Computed values

Calculations on SrAuSi (space group P63/mmc) with r2SCAN yield an E_form of -0.71 eV atom⁻¹.
Calculations on Be7B2C3 (space group P63mc) with r2SCANh yield an E_form of -0.16 eV atom⁻¹.
Calculations on Cr2InB2 (space group Cmmm) (+4.5% uniaxial strain along [010], other dimensions held) with SevenNet-l3i5 (machine-learned potential) (remark: without LO-TO splitting) yield a top zone-centre optical mode of 947 cm^-1.
With r2SCAN, we obtain for CaLaGa3S7 (space group P21) (remark: signs depend on the cell's orientation) a linear electrooptic coefficient r63 (ionic term) of 1.33 pm/V, a linear electrooptic coefficient r52 (ionic term) of 0.72 pm/V, a linear electrooptic coefficient r32 (ionic term) of -0.22 pm/V, a linear electrooptic coefficient r43 (ionic term) of -0.22 pm/V, a linear electrooptic coefficient r12 (ionic term) of -0.47 pm/V and a linear electrooptic coefficient r22 (ionic term) of -0.21 pm/V.
Calculations on YSeF (space group P21/m) with r2SCAN yield a square root of the per-axis mean-square displacement (MSD) of Y at 0 K of 0.040 Å, a square root of the per-axis mean-square displacement (MSD) of Se at 0 K of 0.043 Å and a square root of the per-axis mean-square displacement (MSD) of F at 0 K of 0.067 Å.
With rev-vdW-DF2, we obtain for La2O2BrI (space group P4mm) a min. optical phonon freq. at Γ (imag. as negative) of 74.64 cm^-1, a mean phonon thermal conductivity κ_ph at a temperature of 300 K of 4.764 W/m·K, a lattice contribution to the thermal conductivity normal to the c axis at room temperature of 6.438 W/m·K, a c-axis component of the lattice thermal conductivity tensor at room temperature of 1.417 W/m·K and a mean κ_lat of the monoisotopic crystal at room temperature of 4.784 W/m·K.
With PBEsol, we obtain for Mg5CdTe6 (space group P31m) (remark: without LO-TO splitting) a top zone-centre optical mode of 258 cm^-1.
Calculations on AgBGeSe4 (space group I-4) with PBEsol+D3(BJ) yield an E_form of -0.12 eV atom⁻¹.
With r2SCAN, we obtain for Fe4Ni15Zn (space group P4/mmm) a shear modulus of 103 GPa and an elastic modulus of 265 GPa.
With r2SCAN, we obtain for ZnZrNb2O8 (space group P2) (600 K) a heat-carrier mean free path (median) of 5.1 nm, a κ-weighted median phonon speed of 2.8 km s⁻¹ and a median lifetime of the phonons responsible for heat conduction of 1.7 ps.
Calculations on lanthanum oxysulfide (La2O2S) (space group P63/mmc) with r2SCAN yield an absolute value of the nuclear quadrupole coupling constant of oxygen of 0.597 MHz, a highest-frequency O NQR line of 0.179 MHz, a principal component of the electric field gradient at the sulfur site of 1.58 ×10²¹ V/m², an asymmetry parameter of the electric field gradient at S of 0.00, an absolute value of the nuclear quadrupole coupling constant of sulfur of 2.66 MHz and a highest-frequency S NQR line of 1.33 MHz.
Calculations on O vacancy in SnO (space group Pmn21) with r2SCAN+rVV10 with HSE06 band edges (remark: further charges may be stable) yield a spectral width of the emission at room temperature (e⁻ capture, initial q = +1) of 0.44 eV.
With rVV10, we obtain for platinum on the silicon site (PtSi) in orthorhombic silicon diselenide (1 in every 12 substituted) a substitutional energy of 1.88 eV.
Calculations on LaBiO2Se (space group P21/m) (+1.5% strain applied along the [001] axis) with r2SCAN yield an E(ε) − E(0) of 1.651 meV atom⁻¹ and a uniaxial stress (tension positive) of 1.656 GPa.
Calculations on CoPd3 (space group R-3m) with r2SCAN yield a volume-specific absorption cross-section σ_abs/V of a small sphere in H₂O (400–700 nm) of 15 μm²/μm³ and a volume-specific absorption cross-section σ_abs/V of a small sphere in H₂O (700–1350 nm) of 3.1 μm²/μm³.
With r2SCAN+rVV10 with HSE06 band edges, we obtain for I4/mmm Sr2TiO4(001) on P21/c Bi2O3(10-1) a ΔE_v (Sr2TiO4 relative to Bi2O3) of -0.83 eV.